Simulation summary

formula & symmetry & theory & result \\
\hline
CaF₂ & Fm3̄m, #225 & GGA-PBEsol & unit cell volume 159.3 Å³; number of atoms in the cell 12 \\
GaRu₃SiP & P2₁2₁2₁, #19 & r²SCAN & cell volume V (24 atoms) 323.8 Å³ \\
WTiO₅ & Amm2, #38 & LDA & unit cell volume 177.1 Å³; number of formula units Z 2; volume per atom 12.65 Å³ \\
Sc₄CSn₂ & I4/mmm, #139 & GGA-PBEsol & volume of the conventional unit cell 287.5 Å³; number of formula units Z 2; volume per atom 20.53 Å³ \\